First-principles data

ScNiPtZn [I-4m2]
functional: r2SCAN meta-GGA
3d-projected electron count per Sc site in the occupied bands: 2.1
centre of gravity of the occupied Sc 3d states with respect to the Fermi energy: -2.81 eV
3d-projected electron count per Ni site in the occupied bands: 8.9
centre of gravity of the occupied Ni 3d states with respect to the Fermi energy: -1.83 eV
5d-projected electron count per Pt site in the occupied bands: 9.1
centre of gravity of the occupied Pt 5d states with respect to the Fermi energy: -3.92 eV

PbCd2Cl6 [P-31m]
functional: r2SCAN+rVV10
6s-projected electron count per Pb site in the occupied bands: 2.0
Pb 6s-band center vs. VBM (occupied states): -5.86 eV
6p-projected electron count per Pb site in the occupied bands: 1.2
4d-projected electron count per Cd site in the occupied bands: 10
Cd 4d-band center vs. VBM (occupied states): -6.90 eV
3p-projected electron count per Cl site in the occupied bands: 5.6

Rb2SnGe3O9 [P63/m]
functional: r2SCAN meta-GGA
4s-projected electron count per Ge site in the occupied bands: 0.5
Ge 4s-band center vs. VBM (occupied states): -7.16 eV
4p-projected electron count per Ge site in the occupied bands: 1.0
Ge 4p-band center vs. VBM (occupied states): -3.81 eV
2p-projected electron count per O site in the occupied bands: 5.1
O 2p-band center vs. VBM (occupied states): -1.99 eV

Rb2ZnNp3O12 [C2/m]
functional: r2SCAN+U
4p-projected electron count per Rb site in the occupied bands: 6.0
Rb 4p-band center vs. VBM (occupied states): -9.56 eV
3d-projected electron count per Zn site in the occupied bands: 9.9
Zn 3d-band center vs. VBM (occupied states): -4.51 eV
6d-projected electron count per Np site in the occupied bands: 1.7
Np 6d-band center vs. VBM (occupied states): -3.39 eV

Fe3Cr2P6TeO24 [R3]
functional: r2SCAN+U
3d-projected electron count per Fe site in the occupied bands: 5.8
Fe 3d-band center vs. VBM (occupied states): -6.17 eV
3d-projected electron count per Cr site in the occupied bands: 4.0
Cr 3d-band center vs. VBM (occupied states): -4.34 eV
3p-projected electron count per P site in the occupied bands: 1.0
P 3p-band center vs. VBM (occupied states): -7.13 eV

ScPdPtAl [F-43m]
functional: r2SCAN meta-GGA
3p-projected electron count per Al site in the occupied bands: 2.4
centre of gravity of the occupied Al 3p states with respect to the Fermi energy: -3.59 eV

Y2Pt9In [P4/mmm]
functional: r2SCAN meta-GGA
5p-projected electron count per In site in the occupied bands: 2.0
centre of gravity of the occupied In 5p states with respect to the Fermi energy: -4.75 eV

Cr2Ni6Ir [Fmmm]
functional: r2SCAN meta-GGA
3d-projected electron count per Cr site in the occupied bands: 5.1
centre of gravity of the occupied Cr 3d states with respect to the Fermi energy: -2.55 eV
3d-projected electron count per Ni site in the occupied bands: 8.8
centre of gravity of the occupied Ni 3d states with respect to the Fermi energy: -2.09 eV
5d-projected electron count per Ir site in the occupied bands: 8.0
centre of gravity of the occupied Ir 5d states with respect to the Fermi energy: -4.03 eV